DFT results

Au9InBi2 (space group No. 2) by DFT (r2SCAN) → volume of the conventional unit cell (Z = 1) 248.3 Å³